First-principles data

Ag3 Al1 Ba2 Ge4 (P-4m2); r²SCAN; energy above hull (E_hull) 67 meV atom⁻¹; crystal binding energy relative to isolated atoms 3.52 eV atom⁻¹; DOS at the Fermi level 0.37 per eV per atom; bare Sommerfeld coefficient 8.7 mJ/(mol K²); crystal density 6.64 g/cm³
Ag8 P1 (I4/mmm); r²SCAN; energy above hull (E_hull) 95 meV atom⁻¹; crystal binding energy relative to isolated atoms 2.84 eV atom⁻¹; DOS at the Fermi level 0.27 per eV per atom; bare Sommerfeld coefficient 5.67 mJ/(mol K²); crystal density 9.64 g/cm³
Ba2Cu3In (Fmmm); r²SCAN; energy above hull (E_hull) 141 meV atom⁻¹; crystal binding energy relative to isolated atoms 3.10 eV atom⁻¹; DOS at the Fermi level 0.69 per eV per atom; bare Sommerfeld coefficient 9.72 mJ/(mol K²); crystal density 5.77 g/cm³
Ga4 Ru1 Y1 (Pmma); r²SCAN; energy above hull (E_hull) 48 meV atom⁻¹; crystal binding energy relative to isolated atoms 4.19 eV atom⁻¹; DOS at the Fermi level 0.30 per eV per atom; bare Sommerfeld coefficient 4.32 mJ/(mol K²); crystal density 7.30 g/cm³
MgCuAu4Al2 (R-3m); r²SCAN; energy above hull (E_hull) 38 meV atom⁻¹; crystal binding energy relative to isolated atoms 3.67 eV atom⁻¹; DOS at the Fermi level 0.24 per eV per atom; bare Sommerfeld coefficient 4.56 mJ/(mol K²); crystal density 12.17 g/cm³; formation energy with SOC -0.379 eV atom⁻¹
C8 Cs1 (P6/mmm); r²SCAN; energy above hull (E_hull) 0.0 meV atom⁻¹; crystal binding energy relative to isolated atoms 6.92 eV atom⁻¹; DOS at the Fermi level 0.21 per eV per atom; bare Sommerfeld coefficient 4.50 mJ/(mol K²); crystal density 2.96 g/cm³ [lab value: C8 Cs1 (phase not stated): Sommerfeld coefficient = 5.67 mJ/(mol K²) (low-temperature specific heat)]
Ag1 Hf1 Pt1 (P4/nmm); r²SCAN; energy above hull (E_hull) 90 meV atom⁻¹; crystal binding energy relative to isolated atoms 5.70 eV atom⁻¹; DOS at the Fermi level 0.28 per eV per atom; bare Sommerfeld coefficient 2.01 mJ/(mol K²); crystal density 14.86 g/cm³; formation energy with SOC -0.712 eV atom⁻¹
Mo1 O6 Sr2 Ti1 (Pmmm); r2SCAN+U; energy above hull (E_hull) 11 meV atom⁻¹; DOS at the Fermi level 0.07 per eV per atom; bare Sommerfeld coefficient 1.5 mJ/(mol K²); crystal density 5.55 g/cm³
Au2 Zn1 (Immm); r²SCAN; energy above hull (E_hull) 6 meV atom⁻¹; crystal binding energy relative to isolated atoms 2.94 eV atom⁻¹; DOS at the Fermi level 0.25 per eV per atom; bare Sommerfeld coefficient 1.74 mJ/(mol K²); crystal density 15.62 g/cm³; formation energy with SOC -0.176 eV atom⁻¹
Mn1 Sb4 (C2/m); r2SCAN+rVV10; energy above hull (E_hull) 94 meV atom⁻¹; crystal binding energy relative to isolated atoms 2.93 eV atom⁻¹; DOS at the Fermi level 0.40 per eV per atom; bare Sommerfeld coefficient 4.65 mJ/(mol K²); crystal density 6.31 g/cm³; formation energy with SOC -0.001 eV atom⁻¹
Ca5YMg4 (Pmmm); r²SCAN; energy above hull (E_hull) 56 meV atom⁻¹; crystal binding energy relative to isolated atoms 2.16 eV atom⁻¹; DOS at the Fermi level 0.82 per eV per atom; bare Sommerfeld coefficient 19.3 mJ/(mol K²); crystal density 1.97 g/cm³
Rh2 Sn2 Sr1 (I4/mmm); r²SCAN; energy above hull (E_hull) 7 meV atom⁻¹; crystal binding energy relative to isolated atoms 4.51 eV atom⁻¹; DOS at the Fermi level 0.33 per eV per atom; bare Sommerfeld coefficient 3.90 mJ/(mol K²); crystal density 7.77 g/cm³; formation energy with SOC -0.670 eV atom⁻¹
Cu8 Ge3 (C2/m); r²SCAN; energy above hull (E_hull) 62 meV atom⁻¹; crystal binding energy relative to isolated atoms 3.83 eV atom⁻¹; DOS at the Fermi level 0.31 per eV per atom; bare Sommerfeld coefficient 8.1 mJ/(mol K²); crystal density 8.72 g/cm³
Ba2Mo2N5 (C2/m); r²SCAN; energy above hull (E_hull) 0.0 meV atom⁻¹; crystal binding energy relative to isolated atoms 5.23 eV atom⁻¹; DOS at the Fermi level 0.11 per eV per atom; bare Sommerfeld coefficient 2.43 mJ/(mol K²); crystal density 5.90 g/cm³
Au1 Bi1 Mg4 (Pmc21); r²SCAN; energy above hull (E_hull) 48 meV atom⁻¹; crystal binding energy relative to isolated atoms 2.45 eV atom⁻¹; DOS at the Fermi level 0.23 per eV per atom; bare Sommerfeld coefficient 3.24 mJ/(mol K²); crystal density 6.19 g/cm³; formation energy with SOC -0.361 eV atom⁻¹
BaYAuSi3 (Fmmm); r²SCAN; energy above hull (E_hull) 91 meV atom⁻¹; crystal binding energy relative to isolated atoms 4.59 eV atom⁻¹; DOS at the Fermi level 0.48 per eV per atom; bare Sommerfeld coefficient 6.78 mJ/(mol K²); crystal density 6.13 g/cm³; formation energy with SOC -0.673 eV atom⁻¹
La3 P4 Pt2 (C2/m); r²SCAN; energy above hull (E_hull) 127 meV atom⁻¹; crystal binding energy relative to isolated atoms 5.47 eV atom⁻¹; DOS at the Fermi level 0.41 per eV per atom; bare Sommerfeld coefficient 8.82 mJ/(mol K²); crystal density 8.20 g/cm³; formation energy with SOC -1.380 eV atom⁻¹
C2 Hf6 N3 (P-31m); r²SCAN; energy above hull (E_hull) 114 meV atom⁻¹; crystal binding energy relative to isolated atoms 7.56 eV atom⁻¹; DOS at the Fermi level 0.25 per eV per atom; bare Sommerfeld coefficient 6.5 mJ/(mol K²); crystal density 13.21 g/cm³; formation energy with SOC -1.397 eV atom⁻¹
Ga4 Pt1 Rh3 Sr2 (P-4m2); r²SCAN; energy above hull (E_hull) 40 meV atom⁻¹; crystal binding energy relative to isolated atoms 4.47 eV atom⁻¹; DOS at the Fermi level 0.38 per eV per atom; bare Sommerfeld coefficient 9.0 mJ/(mol K²); crystal density 8.35 g/cm³; formation energy with SOC -0.769 eV atom⁻¹
Au5 Pt1 Sr6 (Cmmm); r²SCAN; energy above hull (E_hull) 65 meV atom⁻¹; crystal binding energy relative to isolated atoms 3.57 eV atom⁻¹; DOS at the Fermi level 0.62 per eV per atom; bare Sommerfeld coefficient 17.5 mJ/(mol K²); crystal density 8.74 g/cm³; formation energy with SOC -0.753 eV atom⁻¹
bcc Li; r²SCAN; energy above hull (E_hull) 0.0 meV atom⁻¹; crystal binding energy relative to isolated atoms 1.58 eV atom⁻¹; DOS at the Fermi level 0.43 per eV per atom; bare Sommerfeld coefficient 1.02 mJ/(mol K²); crystal density 0.55 g/cm³ [lab value: cohesive energy = 161.5 kJ/mol (standard enthalpy of atomisation), Sommerfeld coefficient = 1.63 mJ/(mol K²) (bcc), density = 0.534 g/cm³ (at STP)]
Ga3 Sc1 Zr1 (Cmcm); r²SCAN; energy above hull (E_hull) 46 meV atom⁻¹; crystal binding energy relative to isolated atoms 4.28 eV atom⁻¹; DOS at the Fermi level 0.45 per eV per atom; bare Sommerfeld coefficient 5.25 mJ/(mol K²); crystal density 6.30 g/cm³
MgRuIrO6 (P-31c); r²SCAN; energy above hull (E_hull) 89 meV atom⁻¹; crystal binding energy relative to isolated atoms 4.92 eV atom⁻¹; DOS at the Fermi level 0.41 per eV per atom; bare Sommerfeld coefficient 8.64 mJ/(mol K²); crystal density 7.53 g/cm³; formation energy with SOC -1.365 eV atom⁻¹
Cl8 Na1 Sc3 (R-3m); r2SCAN+rVV10; energy above hull (E_hull) 20 meV atom⁻¹; crystal binding energy relative to isolated atoms 4.34 eV atom⁻¹; DOS at the Fermi level 0.25 per eV per atom; bare Sommerfeld coefficient 7.1 mJ/(mol K²); crystal density 2.59 g/cm³